DFT results

Crystal	Space group	Theory	Remark	Total magnetic moment per formula unit [μB]
Fe3Ni2Pd2Pt2	Cm	PBEsol	another spin order may be lower	11.33
BaSrRu2O6	Fm-3m	LDA (VWN)	another spin order may be lower	2.00
MnNiSi2	P21/m	r2SCAN	-	0.00
CoFe3Pt	Pnma	PBE	-	10.43
Li5O16Ti8	P1	r2SCAN	-	0.00
As2Sb4Te3	C2	r2SCAN+D4	-	0.00
AlAu2	Pnma	r2SCAN	-	0.00
Ca2GeIr2	Immm	r2SCAN	-	0.00
MnN2Br2	C2/m	r2SCAN+rVV10	-	0.00
C4LuTh3	Cm	r2SCAN	the magnetic order is undecided	0.33
Ge3Mn4SiSr2	Amm2	optB86b-vdW	doubtful: the result may owe much to the strain of another method's geometry; another spin order may be lower	12.64
CoFe3Si4Y2	P4/nmm	r2SCAN	the magnetic order is undecided	7.44
Ca2Ge3O8	C2/m	r2SCAN+rVV10	-	0.00
Ba3Ge2C6H3	P3m1	r2SCAN	-	0.00
L10 RhTi	-	r2SCAN+D4	in its own antiferromagnetic order	0.00
Li3O10V5	P-1	r2SCAN+U	-	0.00
Co7Hf6Zn16	Fm-3m	PBE	another spin order may be lower	2.70
CoBe2Si	I4/mmm	PBEsol	-	0.00
Mn7O24P6	P-1	r2SCAN+U	-	21.00
F18Li6PdV2	C2	PBE+U	another spin order may be lower	2.00
Ti3Co2NiGe3	Amm2	PBE	another spin order may be lower	0.94
AuCa4Ga3	Pmm2	PBEsol	-	0.00
awaruite (FeNi3)	-	WC	-	4.71
Co2FeSi	Fm-3m	r2SCAN	-	5.98
Ag2NiO2Se2Sr2	I4/mmm	HSE06	-	0.00
CuO48Si23	P1	r2SCAN	the magnetic order is undecided	3.00
C4CsTl	Immm	r2SCAN+rVV10	-	0.00
Bi3LaO4Te2	Cmcm	r2SCAN+D4	-	0.00
Sr4Ti2MnO10	I4/mmm	PBE+U	another spin order may be lower	3.33
AlCaCu	Pbcm	r2SCAN	-	0.00
B27Hf12Rb	P6/mmm	r2SCAN	-	0.00
lanthanum tritelluride	Cmcm	rev-vdW-DF2	-	0.00